Computed values

When NaAu3HfTe4 (P-43m) is calculated with DFT-HSE06, the calculated minimum direct energy gap is 1.66 eV, the calculated band-gap energy (incl. SOC) is 1.32 eV and the calculated lowest direct bandgap including spin-orbit interaction is 1.59 eV.
In the lab, TlInTe2 (I4/mcm) shows a band gap of 0.86 eV (indirect). We ran DFT-HSE06 on tetragonal TlInTe2 (I4/mcm) and found that its calculated minimum direct energy gap is 1.21 eV and its calculated band-gap energy (incl. SOC) is 0.98 eV.
We ran DFT-HSE06 on C16H28N2O5 (P1) and found that its calculated minimum direct energy gap is 5.14 eV and its calculated band-gap energy (incl. SOC) is 5.12 eV.
We ran DFT-HSE06 on AgN3O4 (Pbca) and found that its calculated minimum direct energy gap is 3.47 eV and its calculated band-gap energy (incl. SOC) is 3.43 eV.
When CsTl2VBr8 (P2/m) is calculated with r2SCAN+rVV10, the calculated minimum direct energy gap is 0.07 eV and the calculated band-gap energy (incl. SOC) is 0.06 eV.
When C18H10S2 (P21/c) is calculated with DFT-HSE06, the calculated minimum direct energy gap is 3.05 eV and the calculated band-gap energy (incl. SOC) is 2.96 eV.
When Y2Ag2TeSe3 (Cm) is calculated with DFT-HSE06, the calculated minimum direct energy gap is 1.51 eV, the calculated band-gap energy (incl. SOC) is 1.47 eV and the calculated lowest direct bandgap including spin-orbit interaction is 1.47 eV.
When Pt3V2S8 (Pbam) is calculated with DFT-HSE06, the calculated minimum direct energy gap is 0.97 eV, the calculated band-gap energy (incl. SOC) is 0.76 eV and the calculated lowest direct bandgap including spin-orbit interaction is 0.97 eV.
We ran DFT-HSE06 on H9Si3N (P-1) and found that its calculated minimum direct energy gap is 5.65 eV and its calculated band-gap energy (incl. SOC) is 5.24 eV.
When AgAuIn2Se4 (I-42m) is calculated with DFT-HSE06, the calculated minimum direct energy gap is 0.23 eV, the calculated band-gap energy (incl. SOC) is 0.20 eV and the calculated lowest direct bandgap including spin-orbit interaction is 0.20 eV.
We ran DFT-HSE06 on HgPdF5 (C2/c) and found that its calculated minimum direct energy gap is 2.39 eV.
We ran GW (G₀W₀@r2SCAN) on Sr2CaO3 (P-3m1) and found that its calculated minimum direct energy gap is 6.01 eV, its quasi-particle pole strength at the valence band top is 0.77, its QP weight at the CBM is 0.85, its calculated band-gap energy (incl. SOC) is 5.77 eV and its calculated lowest direct bandgap including spin-orbit interaction is 5.99 eV.